Crystal; Symmetry; Case; Method; Result
Hg₄ZnSe₂Te₃; R3m, No. 160; -; Stillinger-Weber (force field); lowest optical phonon at the zone centre (negative if imaginary) 23.91 cm⁻¹
HfPtSi; P6̄2m, No. 189; -; MACE-MPA-0 (machine-learned potential); lowest optical phonon at the zone centre (negative if imaginary) 60.89 cm⁻¹
YScAs; P4/nmm; -; GGA-PBEsol; "lowest optical phonon at the zone centre (negative if imaginary) 108.3 cm⁻¹; resistivity from phonons at 300 K (in the basal plane) 29.00 μΩ cm; resistivity from phonons at 300 K (along c) 210.3 μΩ cm; electron-phonon coupling constant λ 0.300; electrons' mean free path at 300 K 4.511 nm"
Ba3Sc2O7; I4/mmm; -; MACE-MPA-0 (machine-learned potential); lowest optical phonon at the zone centre (negative if imaginary) 52.67 cm⁻¹
Rh2PtIn; P4/mmm; -; r²SCAN; "lowest optical phonon at the zone centre (negative if imaginary) 114.5 cm⁻¹; resistivity from phonons at 300 K (in the basal plane) 11.52 μΩ cm; resistivity from phonons at 300 K (along c) 8.979 μΩ cm; electron-phonon coupling constant λ 0.287; electrons' mean free path at 300 K 9.245 nm"
TaGe; I41md; on the lattice of TaP; HSE; lowest optical phonon at the zone centre (negative if imaginary) 104.0 cm⁻¹
CsRbCd₂P₂; P3̄m1, No. 164; -; PET-OMat-S (machine-learned potential); lowest optical phonon at the zone centre (negative if imaginary) 40.41 cm⁻¹
Na2LuScSeS3; Pm; -; GGA-PBEsol; "lowest optical phonon at the zone centre (negative if imaginary) 81.67 cm⁻¹; mean electronic relative permittivity 6.162; long-wavelength refractive index (mean over directions) 2.482"